{"formula": "Gd2 Ir1 O2 Os1 P2", "sg": "No. 115", "xc": "r2SCAN meta-GGA", "interband ε2 (3 eV)": 8.4, "interband ε2 (5 eV)": 5.1}
{"formula": "In3Ga2Al2As7", "sg": "I-4m2", "case": "neutral As vacancy (next to 2 Al and 2 In), 28-atom cell, from the pure elements", "xc": "PET-OMAD-S (machine-learned potential)", "defect formation energy [eV]": 2.56}
{"formula": "Ca2LaGe4", "sg": "Immm", "xc": "r2SCAN meta-GGA", "remark": "metallic, and in good metals electrons carry most of the heat", "bulk over shear modulus": 1.49, "longitudinal sound speed [km/s]": 4.68, "transverse sound speed [km/s]": 2.78, "mean sound speed [km/s]": 3.08, "Debye temperature [K]": 317, "minimum lattice thermal conductivity [W/(m K)]": 0.68}
{"formula": "gamma-Cu₃SbS₃", "case": "free holes", "xc": "HSE06 with spin–orbit coupling", "Seebeck coefficient at 300 K (doping 1e+18 per cm³) [μV/K]": 575, "Seebeck coefficient at 300 K (doping 1e+19 per cm³) [μV/K]": 380, "Seebeck coefficient at 300 K (doping 1e+20 per cm³) [μV/K]": 204, "Seebeck coefficient at 300 K (doping 1e+21 per cm³) [μV/K]": 81}
{"formula": "As2 Ni2 Zr1", "sg": "No. 139", "xc": "HSE06 hybrid DFT", "lowest optical phonon at the zone centre (negative if imaginary) [cm⁻¹]": 94.06}
{"formula": "Ag2 La2 O2 S1 Se1", "sg": "No. 99", "case": "n-type carriers", "xc": "r2SCAN with spin–orbit coupling", "highest power factor over relaxation time (300 K) [×10¹⁰ W/(m K² s)]": 2.3, "highest power factor over relaxation time (600 K) [×10¹⁰ W/(m K² s)]": 5.8, "highest power factor over relaxation time (900 K) [×10¹⁰ W/(m K² s)]": 9.3}
{"formula": "P4/mmm FePt(001) on Fd-3m ZnGa2O4(100)", "xc": "r2SCAN+rVV10", "shortest distance across [Å]": 1.94, "interface dipole [eV]": -0.914}
{"formula": "Y20Ge12C", "sg": "P2/m", "xc": "r2SCAN meta-GGA", "field gradient Vzz (C) [×10²¹ V/m²]": -0.08, "field gradient's asymmetry (C)": 0.15}